Simulation summary

Al2TeS4 (P42/mnm, #136) / r2SCAN+rVV10 / volume of the conventional unit cell (Z = 2): 335.4 Å³
Ba2IrNiZn6 (R-3m, #166) / MACE-MPA-0 (machine-learned potential) / volume of the unit cell (hexagonal axes, Z = 3): 671.8 Å³
Ag2CdSiS4 (I-42m, #121) / PBEsol / cell volume: 344.8 Å³ / number of formula units Z: 2
wurtzite ZnO (P63mc) / SevenNet-0+D3(BJ) (machine-learned potential) / cell volume: 48.61 Å³ / number of formula units Z: 2
O (P41212, #92) / rVV10 (remark: doubtful) / volume of the conventional unit cell (8 atoms): 140.9 Å³ / volume per atom: 17.61 Å³
K2Na2PCl (Pmn21, #31) / WC / volume of the conventional unit cell: 336.9 Å³ / number of formula units Z: 2
RbAg5 (P6/mmm, #191) / BEEF-vdW / unit cell volume (6 atoms): 147.9 Å³ / volume per atom: 24.65 Å³
SiGe3S4Se4 (P1, #1) / PBEsol / cell volume V: 298.7 Å³ / number of formula units Z: 1
Li2PtIn (F-43m, #216) / BEEF-vdW / volume of the conventional unit cell: 264.1 Å³ / number of formula units Z: 4
Cu2BrI (P3m1, #156) / SevenNet-0 (machine-learned potential) / cell volume V: 102.2 Å³ / number of formula units Z: 1
Nb2GaC (R3m, #160) / HSE06 / conventional cell volume (hexagonal axes): 171.0 Å³ / number of formula units Z: 3
CdHgSTe (Pmm2) / PET-OMAD-S (machine-learned potential) / cell volume: 235.1 Å³ / number of atoms in the cell: 8